Calculated properties

formula & symmetry & method & mean imaginary dielectric constant ε₂ due to interband transitions at wavelengths of 800 to 2500 nm \\
\hline
Ti$_{2}$RuS$_{4}$ & C2/m & r²SCAN & 28 \\
Y8NTe4Se3 & R-3m & r2SCAN+rVV10 & 24 \\
Er$_{3}$Cu$_{4}$Sn$_{4}$ & Immm & r²SCAN & 21 \\
Zr$_{5}$As$_{2}$Te$_{4}$ & R$\bar{3}$m & r2SCAN+rVV10 & 30 \\
AlTeSe4 & P2/m & r2SCAN+rVV10 & 4.3 \\
Y$_{4}$PtZn$_{2}$Al & R$\bar{3}$m & r²SCAN & 30 \\
Ta$_{4}$Nb$_{3}$W & Pmna & r²SCAN & 13 \\
ThMg$_{3}$Rh$_{4}$ & R$\bar{3}$m & r²SCAN & 31 \\